CsNaPtH6 (P312) by HSE -> calculated minimum vertical gap between the valence and conduction bands 5.27 eV, calculated energy gap including spin-orbit interaction 4.86 eV, calculated min. direct gap (incl. SOC) 5.06 eV
triclinic C10H16MoN6 (#2) by r²SCAN+rVV10 -> calculated minimum vertical gap between the valence and conduction bands 1.50 eV
hexagonal Ag3Eu6TlTe14 (#193) by HSE -> calculated minimum vertical gap between the valence and conduction bands 1.38 eV
Cs2CuAl3F12 (R-3m) by r²SCAN -> calculated minimum vertical gap between the valence and conduction bands 1.83 eV
α-CsSO2F (#62) by HSE -> calculated minimum vertical gap between the valence and conduction bands 6.16 eV, calculated energy gap including spin-orbit interaction 6.14 eV
monoclinic PaIn2HgBr6 (#5) by HSE -> calculated minimum vertical gap between the valence and conduction bands 0.60 eV
cubic Ca2TlRbF6 (#225) by r²SCAN -> calculated minimum vertical gap between the valence and conduction bands 5.97 eV, calculated energy gap including spin-orbit interaction 5.39 eV
monoclinic TiICl3 (#11) by HSE -> calculated minimum vertical gap between the valence and conduction bands 2.85 eV, calculated energy gap including spin-orbit interaction 2.72 eV, calculated min. direct gap (incl. SOC) 2.79 eV
cubic TaAlSrBaO6 (#216) by HSE -> calculated minimum vertical gap between the valence and conduction bands 5.25 eV, calculated energy gap including spin-orbit interaction 5.15 eV, calculated density 7.20 g/cm^3, energy above the lowest-energy combination of other phases 19 meV atom⁻¹
orthorhombic Pb3O2I2 (#62) by HSE -> calculated minimum vertical gap between the valence and conduction bands 3.06 eV, calculated energy gap including spin-orbit interaction 2.51 eV, calculated min. direct gap (incl. SOC) 2.74 eV
tetragonal GaZn2AgO4 (#121) by HSE -> calculated minimum vertical gap between the valence and conduction bands 1.94 eV, calculated energy gap including spin-orbit interaction 1.60 eV
monoclinic Cs4Sb2O5 (#8) by HSE -> calculated minimum vertical gap between the valence and conduction bands 3.80 eV
SrNi3(CO3)4 (R32) by HSE -> calculated minimum vertical gap between the valence and conduction bands 5.20 eV
rhombohedral MnSrF6 (#148) by HSE -> calculated minimum vertical gap between the valence and conduction bands 5.60 eV
trigonal IrRhRaO6 (#149) by HSE -> calculated minimum vertical gap between the valence and conduction bands 0.63 eV, calculated energy gap including spin-orbit interaction 0.00 eV
cubic ZrHfBa2Se6 (#225) by r²SCAN+rVV10 -> calculated minimum vertical gap between the valence and conduction bands 0.46 eV, calculated energy gap including spin-orbit interaction 0.34 eV
orthorhombic ZnCu2SiTe2Se2 (#42) by HSE -> calculated minimum vertical gap between the valence and conduction bands 1.03 eV, calculated energy gap including spin-orbit interaction 0.83 eV, calculated min. direct gap (incl. SOC) 0.95 eV
monoclinic CsSb2F7 (#15) by HSE -> calculated minimum vertical gap between the valence and conduction bands 5.92 eV, calculated energy gap including spin-orbit interaction 5.70 eV, calculated min. direct gap (incl. SOC) 5.87 eV
CsK2PtO2 (Pnnm) by HSE -> calculated minimum vertical gap between the valence and conduction bands 1.69 eV
trigonal FrCeS2O8 (#147) by HSE -> calculated minimum vertical gap between the valence and conduction bands 4.92 eV
NaTlSr2Cl6 (R3) by HSE -> calculated minimum vertical gap between the valence and conduction bands 5.31 eV, calculated energy gap including spin-orbit interaction 5.06 eV, calculated min. direct gap (incl. SOC) 5.06 eV
tetragonal ZrZn6Ba6S14 (#140) by HSE -> calculated minimum vertical gap between the valence and conduction bands 2.66 eV, calculated energy gap including spin-orbit interaction 2.61 eV
RbGaSi3O8 (P-1) by HSE -> calculated minimum vertical gap between the valence and conduction bands 6.56 eV, calculated energy gap including spin-orbit interaction 6.50 eV
triclinic CuLi2Cs3Te3 (#2) by HSE -> calculated minimum vertical gap between the valence and conduction bands 2.57 eV, calculated energy gap including spin-orbit interaction 2.43 eV
orthorhombic Al3PrSrO7 (#35) by HSE (remark: 4f levels left out) -> calculated minimum vertical gap between the valence and conduction bands 6.23 eV
defect chalcopyrite ZnGa2S4 (I-4), on the r2SCAN structure by DD-r²SCANH with spin-orbit coupling -> calculated minimum vertical gap between the valence and conduction bands 4.07 eV
monoclinic PuSrI4 (#12) by HSE -> calculated minimum vertical gap between the valence and conduction bands 1.16 eV
tetragonal Bi2Ra3O6 (#139) by HSE -> calculated minimum vertical gap between the valence and conduction bands 1.85 eV, calculated energy gap including spin-orbit interaction 1.18 eV, calculated min. direct gap (incl. SOC) 1.46 eV
monoclinic CsNpS2O8 (#14) by HSE -> calculated minimum vertical gap between the valence and conduction bands 4.10 eV
α-CrHgO4 by r²SCAN -> calculated minimum vertical gap between the valence and conduction bands 2.01 eV, calculated energy gap including spin-orbit interaction 1.95 eV
tetragonal AlNaSe2 (#140) by HSE -> calculated minimum vertical gap between the valence and conduction bands 3.50 eV, calculated density 3.73 g/cm^3, energy above the lowest-energy combination of other phases 28 meV atom⁻¹
tetragonal spinel LiZnNbO4 (P4322) by HSE -> calculated minimum vertical gap between the valence and conduction bands 4.73 eV, calculated energy gap including spin-orbit interaction 4.58 eV